Calculated properties

r2SCAN+rVV10 run on C4H8ClCuOS [P2_1/c] finished: unit cell volume (Z = 4) = 634.2 Å³, volume per atom = 9.910 Å³
r2SCAN run on Mg4Bi2O [I4/mmm] finished: unit cell volume (14 atoms) = 284.1 Å³
r2SCAN run on ordered W0.5Mo0.5Pd2 [P4/mmm] finished: unit cell volume = 90.29 Å³, number of atoms in the cell = 6, volume per atom = 15.05 Å³
r2SCAN run on LaAgAu [Pnma] finished: unit cell volume = 288.2 Å³, number of atoms in the cell = 12
PBEsol run on InScAlN3 [P3m1] finished: unit cell volume (6 atoms) = 64.25 Å³, volume per atom = 10.71 Å³
PBE run on 4H-silicon finished: unit cell volume (8 atoms) = 163.3 Å³
r2SCAN run on YAuO3 [Pbcm] finished: unit cell volume (20 atoms) = 267.4 Å³, volume per atom = 13.37 Å³
PBEsol run on Cu5AuSn2 [Amm2] finished: unit cell volume = 236.1 Å³, number of formula units Z = 2
r2SCAN run on AgI [Fm-3m] finished: unit cell volume (Z = 4) = 229.5 Å³, volume per atom = 28.69 Å³
r2SCAN run on LiTaCoGa [F-43m] finished: unit cell volume = 202.4 Å³, number of formula units Z = 4, volume per atom = 12.65 Å³
LDA run on Ga2CuAgO4 [P-6m2] finished: unit cell volume (8 atoms) = 89.44 Å³
SevenNet-l3i5 (machine-learned potential) run on Hg4TeSe3 [P-43m] finished: unit cell volume = 259.1 Å³, number of formula units Z = 1, volume per atom = 32.39 Å³
PBEsol run on NiTi [P31m] finished: unit cell volume = 234.8 Å³, number of formula units Z = 9
r2SCANh run on PbLa3Mo6O24 [P1] finished: unit cell volume (68 atoms) = 1020 Å³, volume per atom = 15.00 Å³
r2SCAN+rVV10 run on Ca5ZnO6 [C2/m] finished: unit cell volume = 311.0 Å³, number of formula units Z = 2, volume per atom = 12.96 Å³
LDA run on silver copper sulfide [Cmcm] (remark: doubtful: it relaxed to a cell whose proportions differ from the given one's by over 8%) finished: unit cell volume = 194.5 Å³, number of formula units Z = 4
rev-vdW-DF2 run on CdSnGe2O4 [I4mm] finished: unit cell volume = 251.9 Å³, number of atoms in the cell = 16
EAM (force field) run on PdAg [Pmmn] finished: unit cell volume = 63.16 Å³, number of formula units Z = 2
PBEsol run on K2IClF2 [I4mm] finished: unit cell volume (Z = 2) = 297.4 Å³
HSEsol run on Ba2AgCd4Al3 [P-4m2] finished: unit cell volume (Z = 1) = 254.2 Å³
PBEsol+D3(BJ) run on NaSbF6 [R-3] finished: unit cell volume (hexagonal axes, Z = 3) = 345.4 Å³
AM05 run on zinc-blende aluminum nitride finished: unit cell volume = 83.84 Å³, number of atoms in the cell = 8
PET-MAD-S 1.6 (machine-learned potential) run on ordered Zn0.5Cd0.5At2 [P222_1] finished: unit cell volume (12 atoms) = 503.1 Å³
PBEsol run on Ba2CaAl [P4/mmm] finished: unit cell volume = 164.0 Å³, number of atoms in the cell = 4
HSE06 run on CuBe2GaTe4 [I-4] finished: unit cell volume (16 atoms) = 396.6 Å³, volume per atom = 24.79 Å³
PET-OMAD-S (machine-learned potential) run on LaAuAl6 [P4/mmm] finished: unit cell volume = 157.4 Å³, number of atoms in the cell = 8
PET-MAD-S 1.6 (machine-learned potential) run on Ta4MoC5 [R-3m] finished: unit cell volume (hexagonal axes, 30 atoms) = 328.5 Å³, volume per atom = 10.95 Å³
PET-OMat-S (machine-learned potential) run on CuHg2GaS4 [I-4] finished: unit cell volume = 362.7 Å³, number of atoms in the cell = 16, volume per atom = 22.67 Å³
r2SCAN+rVV10 run on Ag2ZnGeTe2Se2 [P1] finished: unit cell volume = 216.9 Å³, number of formula units Z = 1
GFN1-xTB (tight binding) run on Si4GeC3 [P3m1] finished: unit cell volume (8 atoms) = 114.8 Å³, volume per atom = 14.35 Å³
PET-OMat-S (machine-learned potential) run on TaCSi [P3_212] finished: unit cell volume (Z = 3) = 110.7 Å³
r2SCAN run on TaTiGe2Si2 [C2] finished: unit cell volume = 180.5 Å³, number of formula units Z = 2